Calculated properties

Task: estimate the r²SCAN result for Al2 As16 In12 Li1 Mg1 Mn1(010) surface in Fmm2 (remark: on the LiMgMnIn2As4 side of (010), O next to Li and Mg, H to As).
Answer: r2SCAN dissociative adsorption energy of H₂O (adjacent fragments) -1.58 eV

Task: estimate the r²SCAN result for In5 Mg2 Rh1(001) surface in Cmcm (remark: on (001), next to In and Mg).
Answer: r2SCAN dissociative adsorption energy of H₂O (adjacent fragments) -0.18 eV